Calculated properties

formula  symmetry  method  result
La2FeAlSe6  Fm-3m  r²SCAN  conventional cell volume 953.6 Å³; number of formula units Z 4
cubic BaZrO3  Pm-3m, No. 221  GGA-PBEsol  conventional cell volume 73.07 Å³; number of atoms in the cell 5
hcp Ti  -  MACE-MPA-0 (machine-learned potential)  conventional cell volume (2 atoms) 34.55 Å³
Au8S  F-43m, No. 216  r²SCAN  conventional cell volume 713.0 Å³; number of formula units Z 4; volume per atom 19.80 Å³
Y4ScMg5  P4/mmm  r²SCAN  conventional cell volume 268.7 Å³; number of formula units Z 1
Mg6GaAl  Amm2, No. 38  PET-OMAD-S (machine-learned potential)  conventional cell volume (16 atoms) 327.5 Å³; volume per atom 20.47 Å³
β′-Gd2Mo3O12  -  r²SCAN  conventional cell volume 1164 Å³; number of atoms in the cell 68
BaSrZr2O6  P4/mmm, No. 123  PET-MAD-S 1.6 (machine-learned potential)  conventional cell volume 145.3 Å³; number of formula units Z 1
MnPd2Zn  Fm-3m, No. 225  DFT-LDA  conventional cell volume (Z = 4) 215.9 Å³; volume per atom 13.50 Å³
Ba6CaNi2W3O18  P-3m1, No. 164  r²SCAN+U  conventional cell volume 412.8 Å³; number of atoms in the cell 30
AgGeSiTe4  C2/c, No. 15  r²SCAN+rVV10  conventional cell volume 1760 Å³; number of atoms in the cell 56
FeCoB2  P2_1/m, No. 11  GGA-PBE  conventional cell volume (Z = 2) 62.78 Å³
BiInS3  P21/m  GGA-PBEsol  conventional cell volume (10 atoms) 247.7 Å³
Rb3TlAt4  I4/mmm, No. 139  r²SCAN+rVV10  conventional cell volume (16 atoms) 797.8 Å³; volume per atom 49.86 Å³
Hf3C2N  C2/m, No. 12  revTPSS  conventional cell volume 289.5 Å³; number of formula units Z 4
Na3LiS4  P-3m1  SevenNet-l3i5+D3(BJ) (machine-learned potential)  conventional cell volume 155.2 Å³; number of formula units Z 1; volume per atom 19.40 Å³
LaCu2GaSi  I4mm  r²SCAN  conventional cell volume 177.1 Å³; number of formula units Z 2
ZnAl2GeO6  P-3m1, No. 164  BEEF-vdW  conventional cell volume 114.8 Å³; number of atoms in the cell 10
RbLi2BiBr3Cl3  P1  r²SCAN  conventional cell volume (Z = 1) 323.3 Å³
LiLaSiS4  Ama2, No. 40  HSEsol  conventional cell volume 595.3 Å³; number of atoms in the cell 28
Ga3Al2As4P  Cm  PBE+D3(BJ)  conventional cell volume 450.0 Å³; number of formula units Z 2; volume per atom 22.50 Å³
Ag3In2Sn2  C2/m, No. 12  r²SCAN  conventional cell volume (Z = 2) 324.8 Å³
CsNa2YCl6  Pc, No. 7  r²SCAN+rVV10  conventional cell volume (Z = 2) 556.6 Å³; volume per atom 27.83 Å³
TaTi  Pm-3m  DFT-LDA  conventional cell volume (Z = 1) 32.63 Å³
HfV2N  P4/nmm, No. 129  HSE  conventional cell volume (Z = 2) 101.1 Å³; volume per atom 12.63 Å³
PtNi2CuRu4  P4mm, No. 99  HSE  conventional cell volume 101.5 Å³; number of atoms in the cell 8
Ta2Nb5N7  C2/m, No. 12  GGA-PBEsol  conventional cell volume 294.5 Å³; number of atoms in the cell 28
V9W  P2_1/m, No. 11  GGA-PBEsol  conventional cell volume (20 atoms) 264.2 Å³
WGeSi  F222  LAK  conventional cell volume 345.3 Å³; number of formula units Z 8
SiO2  Pna2_1, No. 33  r²SCAN  conventional cell volume 176.4 Å³; number of formula units Z 4
Ca2CdP2  Cmc21  HSE  conventional cell volume (Z = 4) 477.2 Å³
CaAg2AlS4  I-42m  r²SCAN  conventional cell volume 333.3 Å³; number of formula units Z 2